Computed values

Q: What does HSE06 give for rhombohedral NaYIn2I6 (R3, #146)?
A: The cell volume V (hexagonal axes) is 1321 Å³ and the number of formula units Z is 3.

Task: estimate the PBEsol result for rhombohedral Ti7Fe6 (R-3m, #166).
Answer: cell volume V (hexagonal axes) 515.7 Å³, number of formula units Z 3 and volume per atom 13.22 Å³

Q: What does r2SCAN give for cubic Fr2AgBiCl6 (Fm-3m, #225)?
A: The cell volume V is 1281 Å³ and the number of formula units Z is 4.

Task: estimate the MACE-MPA-0 (machine-learned potential) result for cubic LiMgFe4O8 (F-43m, #216) (remark: not the ground state).
Answer: cell volume V (56 atoms) 630.9 Å³

Task: estimate the r2SCAN result for trigonal BaLaCu2Bi2 (P-3m1, #164).
Answer: cell volume V 170.8 Å³ and number of atoms in the cell 6

Task: estimate the r2SCAN result for Ca5Si2N6 (C2/m).
Answer: cell volume V (Z = 4) 734.8 Å³

Task: estimate the r2SCAN+U+rVV10 result for monoclinic Mn2WO7 (C2/c, #15).
Answer: cell volume V (Z = 8) 796.8 Å³

Q: What does r2SCAN+rVV10 give for monoclinic Ga(CO3)F (P21/c, #14)?
A: The cell volume V (Z = 4) is 277.2 Å³ and the volume per atom is 11.55 Å³.

Task: estimate the PBEsol result for trigonal SnGeSi4 (P3m1, #156).
Answer: cell volume V 271.7 Å³ and number of formula units Z 2

Q: What does HSEsol give for monoclinic GaHTe2 (Cc, #9)?
A: The cell volume V (Z = 4) is 423.4 Å³.

Q: What does r2SCAN give for monoclinic Hf5Zr2N2 (C2/m, #12)?
A: The cell volume V is 327.2 Å³ and the number of atoms in the cell is 18.

Q: What does PET-OMat-S (machine-learned potential) give for HfRuPdSi2 (I-4m2)?
A: The cell volume V is 155.7 Å³ and the number of atoms in the cell is 10.